First-principles data

(111)-oriented Mo3W13 surface (space group Amm2); RPBE; RPBE ΔE_ads(*O) -1.56 eV; RPBE ΔE_ads(*C) 1.05 eV; RPBE adsorption energy difference E_ads(C) − E_ads(O) 2.61 eV